Calculated properties

1. TiSi on a Si(001) substrate, with Ge segregation: r2SCAN with HSE06 band edges (remark: this method failed its lab check) electron barrier 0.48 eV, hole barrier 0.64 eV